Calculated properties

## IrNi2CoSc4 in R-3m, #166
r2SCAN meta-GGA results
density of states at the Fermi level with spin-orbit coupling: 0.47 per eV per atom
SOC-corrected cohesive energy: 5.12 eV per atom